Simulation summary

r²SCAN predicts that the Tb-Rh-Zn compound TbRhZn [Pnma] has a formation energy per atom of -0.8 eV per atom.

r2SCAN with HSE06 band edges predicts that N on B's site in Mg3BN3 [P4/mmm] (in the growth that favours it most) (remark: further charges may be stable) has a defect formation energy of the 0 charge state for EF at the valence band edge of 3.49 eV, a defect formation energy of the -1 charge state for EF at the valence band edge of 4.58 eV and a defect formation energy of the -2 charge state for EF at the valence band edge of 5.67 eV.

DD-RSH-CAM gives P vacancy in NaP15 [P-1] (site 2i at 0.11 0.91 0.35) (remark: further charges may be stable) a charge-state transition level (+/0) referenced to the VBM of 1.53 eV, a charge-state transition level (+/0) under the CBM of 0.66 eV, a charge-state transition level (0/-) referenced to the VBM of 1.62 eV and a charge-state transition level (0/-) under the CBM of 0.57 eV.

HSE gives niobium cobalt gallium phosphide (Nb2Co2GaP) [I-42d] a computed band gap of 1.0 eV.

r2SCAN+rVV10 predicts that MnPd2O6 [P-31m] has a bulk modulus K of 81 GPa.

r²SCAN gives Ag6ZrF12 [R-3] a net magnetization of 0.080 T and a DOS spin polarization at EF of -100 %.

r2SCAN+U+rVV10 gives titanium tin oxide (Ti5Sn5O14) [P1] a computed band gap of 1.0 eV.

r2SCAN+D3(BJ) gives 1T-stannic selenide [P-3m1] ([0001] axis strained uniaxially by +1%) (remark: without LO-TO splitting) a highest phonon wavenumber at q = 0 (without LO–TO splitting) of 252 cm^-1.

r²SCAN predicts that manganese cobalt silicide (Mn2CoSi) [I4/mmm] has a net magnetization of 0.76 T and a DOS spin polarization at EF of 100 %.

r2SCAN+rVV10 gives cesium cadmium ruthenium chloride (CsCdRuCl6) [C2] a ΔE_hull of 56 meV per atom, a cohesive energy of 3.21 eV per atom and a theoretical density of 3.32 g/cm3.

r2SCAN+U gives potassium cerium chromium oxide (KCeCr2O8) [P-3m1] an electron effective mass of 3.10 m₀.

r2SCAN+rVV10 gives sodium samarium thulium selenide (Na3SmTm2Se6) [C2/m] a distance between the nearest thulium and selenium atoms of 2.83 Å, a distance between the nearest samarium and selenium atoms of 2.90 Å and a distance between the nearest sodium and selenium atoms of 2.95 Å.